- Sr3V2O3S4 (space group #173): r²SCAN magnetization M 0.17 μB per atom